DFT results

With GGA-PBEsol, we obtain for orthorhombic MgScHo (Pnma, No. 62) a V/N of 25.3 Å³ per atom.

With HSE, we obtain for a (110) slab of tetragonal PbSrSe2 (P4/mmm, No. 123) (9.2 Å thin film) a calculated Eg (direct) of 1.455 eV.

With r²SCAN, we obtain for tetragonal GaPt4Pu2Si3 (P-4m2, No. 115) a density of states at the Fermi level with spin-orbit coupling of 0.72 per eV per atom.

Calculations on LaMgZnAl (F-43m) with r²SCAN yield a reflectivity (450 nm) of 65 %, a reflectivity (550 nm) of 61 %, a reflectivity (633 nm) of 58 % and a reflectivity (650 nm) of 59 %.

Calculations on monoclinic UInS4 (P2/m, No. 10) with HSE yield a calculated band gap Eg of 2.33 eV.

With r²SCAN+rVV10, we obtain for monoclinic AlSrGeN3 (P21, No. 4) (partner: Ag(111)) an interfacial adhesion work W_adh with Ag(111) at the r²SCAN+rVV10 level of 0.91 J/m².

Calculations on triclinic FeSr2TeO6 (P-1, No. 2) with r²SCAN+U yield a magnetic moment per atom of 0.00 μB/atom.

Calculations on tetragonal MoReB2 (I-4m2, No. 119) (1:1 superlattice) with AM05 yield an average DOS within approximately ±0.4 eV of the Fermi level of 0.458 states/eV per atom.

With revPBE, we obtain for K3NaSn3Se8 (P4/nbm) an a of 8.665 Å and a length of lattice vector c of 14.108 Å.

With r²SCAN with HSE06 band edges, we obtain for hafnium dihydride/AlGaN2(000-1) (remark: this method failed its lab check) a barrier height ΦBn of 1.52 eV and a barrier height ΦBp of 2.67 eV.

Calculations on a promethium substitutional on cadmium in monoclinic CdCu2GeTeS3 (Cm, No. 8) with r²SCAN with HSE06 band edges (remark: 4f levels left out) yield a charge-state transition level (1+/0) referenced to the VBM of 1.19 eV and a charge-state transition level (1+/0) under the CBM of 0.01 eV.

Calculations on selenium on the mercury site in orthorhombic ordered Hg0.25Zn0.75Se (Pmn21, No. 31) with HSE (remark: further charges may be stable) yield a charge-state transition level (1+/0) referenced to the VBM of 0.27 eV, a charge-state transition level (1+/0) under the CBM of 1.42 eV, a charge-state transition level (0/2−) referenced to the VBM of 1.56 eV and a charge-state transition level (0/2−) under the CBM of 0.13 eV.

Calculations on monoclinic CrOF (P21/m, No. 11) with r²SCAN+U yield a mean net atomic charge of Cr from Bader analysis of 1.93 e, a mean net atomic charge of O from Bader analysis of -1.20 e and a mean net atomic charge of F from Bader analysis of -0.72 e.

Calculations on monoclinic GaTeS (P21/c, No. 14) with PET-OMAD-S (machine-learned potential) yield a ΔHf of -0.40 eV/atom.

With r²SCAN+rVV10 shifted to the HSE06 gap, we obtain for Tl3PS4 (Pnma) a calculated onset–gap separation (E_onset − E_gap) of 0.36 eV, a direct absorption onset at α = 10 μm⁻¹ of 3.23 eV, an α_dir(589 nm) of 0.00 per μm and an ideal solar conversion efficiency of a 0.5 micron thick PV cell without phonon-assisted absorption of 4.9 %.

With r²SCAN+rVV10, we obtain for the potassium(110)/aluminum nitride (10−10) interface (remark: this method failed its lab check) a work of separation of 0.86 J/m², an adhesion work (no more than twice the surface energy of the metal) of 0.26 J/m² and a Young's contact angle of 0 deg.

With HSE, we obtain for rhombohedral Ge3Sb2Se2Te4 (R3m, No. 160) a calculated Eg (direct) of 0.357 eV.

Calculations on monoclinic Cs6BrF5 (C2/m, No. 12) with r²SCAN+rVV10 yield an n-type DOS effective mass of 0.41 m_0, a conduction-band effective DOS at 300 K of 6.7e+18 per cm³, an energy separation between the two lowest conduction bands of 1.00 eV, an effective hole mass of 2.1 m_0, a density-of-states mass md* for holes of 13 m_0 and an effective valence band density of states (300 K) of 1.2e+21 per cm³.

Calculations on a Fm-3m calcium(111)/R-3m KLaTe2(10-14) stack with r²SCAN+rVV10 (remark: this method failed a lab check: work of separation) yield a work of separation of 0.674 J/m².

With r²SCAN, we obtain for cubic FeCrNbTa (F-43m, No. 216) an average QTAIM atomic volume of Ta of 15.5 Å3, an average QTAIM atomic volume of Nb of 14.4 Å3, an average QTAIM atomic volume of Cr of 13.3 Å3 and an average QTAIM atomic volume of Fe of 14.4 Å3.

Calculations on Tl2GeS3 (P-1) with r²SCAN+rVV10 and r²SCAN yield a position of the strongest infrared absorption band of 417 1/cm, an absolute infrared intensity of the most intense band of 331 km/mol, a total IR intensity of 1918 km/mol and a maximum polar-mode LO frequency ωLO of 438 1/cm.

With HSE, we obtain for trigonal MoInBaF6 (P-3, No. 147) a calculated smallest direct band-gap energy Eg,dir of 2.94 eV.

With r²SCAN+rVV10, we obtain for SrEuMnSe3 (Cmcm) an average QTAIM atomic volume of Sr of 20.2 Å3, an average QTAIM atomic volume of Eu of 19.9 Å3, an average QTAIM atomic volume of Mn of 14.5 Å3 and an average QTAIM atomic volume of Se of 36.1 Å3.

Calculations on monoclinic Au2NiMgO6 (C2/c, No. 15) with r²SCAN+U yield a 11 component of the elastic stiffness tensor in Voigt notation of 240 GPa, a 12 component of the elastic stiffness tensor in Voigt notation of 94.3 GPa, a 13 component of the elastic stiffness tensor in Voigt notation of 103 GPa, a 22 component of the elastic stiffness tensor in Voigt notation of 133 GPa, a 23 component of the elastic stiffness tensor in Voigt notation of 95.9 GPa and a 33 component of the elastic stiffness tensor in Voigt notation of 203 GPa.